Crystal; Space group; Theory; Molar heat capacity Cp at room temperature using a machine-learning force field [J/(mol K)]
Hf14Sn; No. 148; a learned potential, quasi-harmonic to first order, at constant pressure, on a structure that the potential relaxed and DFT didn't; 369
LiNiGa2; No. 225; a learned potential, quasi-harmonic to first order, at constant pressure, on a structure that the potential relaxed and DFT didn't; 92.8
LiCrF4; No. 65; a learned potential, quasi-harmonic to first order, at constant pressure, on a structure that the potential relaxed and DFT didn't; 122.4
ZrFe4As2; No. 136; a learned potential, quasi-harmonic to first order, at constant pressure, on a structure that the potential relaxed and DFT didn't; 165.2
Ni4BeB4; No. 71; a learned potential, quasi-harmonic to first order, at constant pressure, on a structure that the potential relaxed and DFT didn't; 169.2
Y2Os3Al7Si2; No. 63; a learned potential, quasi-harmonic to first order, at constant pressure, on a structure that the potential relaxed and DFT didn't; 315
NaLi2In; No. 225; a learned potential, quasi-harmonic to first order, at constant pressure, on a structure that the potential relaxed and DFT didn't; 96.8
BaMg2Sb2; P-3m1; a learned potential, quasi-harmonic to first order, at constant pressure, on a structure that the potential relaxed and DFT didn't; 120.5
Lu2YPd3As3; No. 38; a learned potential, quasi-harmonic to first order, at constant pressure, on a structure that the potential relaxed and DFT didn't; 221.4
TcSiP; No. 12; PET-OMAD, quasi-harmonic to first order, at constant pressure (on a structure that the potential relaxed and DFT didn't); 63.6
MgPd3H; No. 221; PET-OMAD, quasi-harmonic to first order, at constant pressure, on a structure that the potential relaxed and DFT didn't; 112.5
MgNiN; No. 187; a learned potential, quasi-harmonic to first order, at constant pressure, on a structure that the potential relaxed and DFT didn't; 58.5